Calculated properties

crystal, symmetry, method, result
BaMgInGe2, I-4m2, r2SCAN, E_above_hull 21 meV atom⁻¹; atomisation energy per atom 3.28 eV per atom; DOS(E_F) 0.34 per eV per atom; Sommerfeld parameter γ from the bare DOS at E_F 4.00 mJ/(mol K²); calculated density 5.47 g/cm3
cubic Ir4MgLa, "F-43m, No. 216", r2SCAN, E_above_hull 73 meV atom⁻¹; atomisation energy per atom 6.17 eV per atom; DOS(E_F) 1.12 per eV per atom; Sommerfeld parameter γ from the bare DOS at E_F 15.84 mJ/(mol K²); calculated density 14.41 g/cm3; spin-orbit-corrected formation energy per atom -0.497 eV per atom
orthorhombic ZnAu14Cr, "Amm2, No. 38", r2SCAN, E_above_hull 30 meV atom⁻¹; atomisation energy per atom 3.34 eV per atom; DOS(E_F) 0.31 per eV per atom; Sommerfeld parameter γ from the bare DOS at E_F 11.5 mJ/(mol K²); calculated density 17.29 g/cm3; spin-orbit-corrected formation energy per atom -0.036 eV per atom
monoclinic CdAg2SiTeSe3, "Cm, No. 8", r²SCAN+rVV10, vibrational entropy S_vib at T = 50 K 77.6 J/(mol K); vibrational entropy S_vib at T = 100 K 158.4 J/(mol K); vibrational entropy S_vib at T = 200 K 270.4 J/(mol K); vibrational entropy S_vib at T = 298 K 343.2 J/(mol K); vibrational entropy S_vib at T = 600 K 478.4 J/(mol K); vibrational entropy S_vib at T = 1000 K 579.2 J/(mol K)